Calculated properties

NiMn2MoO6 (R3, no. 146) by r2SCAN+U (remark: the magnetic order is undecided) → magnetic moment per atom 0.80 μB per atom
Li2AgTaO4 (P2/c, no. 13) by r²SCAN → magnetic moment per atom 0.00 μB per atom
TcPtB (P-3m1, no. 164) by PBEsol → magnetic moment per atom 0.00 μB per atom
padmaite (BiPdSe) by r²SCAN → magnetic moment per atom 0.00 μB per atom
Bi2MnO6 (P-31c, no. 163) by r2SCAN+U → magnetic moment per atom 0.00 μB per atom
lithium beryllium silicate (Pc, no. 7) by r²SCAN → magnetic moment per atom 0.00 μB per atom
TmMgIn (P-62m, no. 189) by PBE (remark: 4f moments left out) → magnetic moment per atom 0.00 μB per atom
ScTc (Pm-3m) by r²SCAN (remark: the magnetic order is undecided) → magnetic moment per atom 0.50 μB per atom